Simulation summary

Cs2AgGeCl5 in Ima2; r2SCAN, averaged at 300 K; mean hole effective mass m_h* 3.47 m₀
magnesium chloride (MgCl2) in R-3m, No. 166; PBE, averaged at 300 K; mean hole effective mass m_h* 3.936 m₀